First-principles data

| formula | space group | functional | strongest IR peak position [cm⁻¹] | IR intensity of the most intense mode [km/mol] | sum of IR intensities [km/mol] | highest polar LO phonon frequency [cm⁻¹] |
|---|---|---|---|---|---|---|
| Ca3NF3 | Pm-3m | r2SCAN meta-GGA | 255 | 2125 | 4015 | 548 |